Simulation summary

trigonal Ge2TeO6 [P-31m, trigonal] was studied in r²SCAN+rVV10, where its enthalpy of formation equals -1.5 eV per atom. rhombohedral ordered In0.5Ga0.5As0.5P0.5 [R3m, rhombohedral] was studied in r²SCAN+rVV10 and r²SCAN, where its dimensionless Fröhlich coupling strength for electrons equals 0.085, its polaron binding energy for electrons equals 3.1 meV, its conduction-band polaron mass equals 0.064 mₑ, its Frohlich coupling strength for holes equals 0.195, its hole polaron stabilization energy equals 7.1 meV and its polaron effective mass mp* (holes) equals 0.36 mₑ. tetragonal Co4LaB4 [P42/n, tetragonal] was studied in r2SCAN, where its atomization energy per atom equals 5.65 eV per atom. orthorhombic Ga7Zn2Y3 [Cmmm, orthorhombic] was studied in r2SCAN, where its number of electrons in occupied 4p states per Ga atom equals 2.3 and its gallium 4p band centre (filled states only, Fermi level at zero) equals -3.13 eV. Within r²SCAN+U, triclinic SnFe2LaO6 [P1, triclinic] (temperature: 600 K) is found to have a Λ_median of heat-carrying phonons of 25 nm, a median group velocity vg of the heat carriers of 2.9 km/s and a median lifetime of the phonons responsible for heat conduction of 7.1 ps. Within r2SCAN, an As-site vacancy (VAs) in cubic boron arsenide (remark: v_As(+1) can rearrange into a lower defect; v_As(0) can rearrange into a lower defect) is found to have a (1+/0) CTL above the VBM of 0.50 eV. Within r2SCAN, the (001) surface of monoclinic Ga4Au2Sr3 [C2/m, monoclinic] (t_film = 16.9 Å) is found to have a specific surface energy of 0.6 J m-2. Within r²SCAN with HSE06 band edges, a Sn-on-Ge antisite (SnGe) in tetragonal ordered MgSn0.5Ge0.5P2 [I-4, tetragonal] (optimal growth conditions for forming the defect) is found to have an E_form at the VBM (q = 0) of 0.03 eV. Within r²SCAN with HSE06 band edges, Os on CdTe(110) (remark: this method failed a lab check: a barrier's change between two contacts on one III–V crystal; this method failed a lab check: a barrier's change between two nitrides or other such compounds on Si or Ge) is found to have a Schottky barrier to the conduction band of 0.20 eV and a Schottky barrier to the valence band of 1.05 eV. The (001) surface of tetragonal TaCuAg2Te4 [P-42m, tetragonal] (terminated by half a plane of Cu, with 2 Te beneath) was studied in r²SCAN+rVV10, where its unoccupied surface-state depth (Ec − Ess) equals 0.12 eV and its isotropic part of the surface stress tensor (positive for tension) equals 0.1 N/m. Within r2SCAN, monoclinic MgBiS2Br [C2/m, monoclinic] is found to have an enthalpy of formation of -1.1 eV per atom. Within r²SCAN + spin-orbit coupling, spinel Sn3N4 [Fd-3m] (remark: The undoped crystal's own electrons and holes change the coefficient by 10 μV/K or more up to 10¹⁹ per cm³ at 900 K, and the second set's often at heavier doping and lower temperature too. Those values, of which some even have their sign reversed, hang on the gap, and on giving electrons and holes the same relaxation time. r2SCAN usually makes a gap too narrow. HSE06 gives these bands a gap of 1.64 eV) is found to have a σ/τ at zero doping and T = 600 K of 0.0032 ×10¹⁸ per Ω m s and a σ/τ at zero doping and T = 900 K of 0.098 ×10¹⁸ per Ω m s.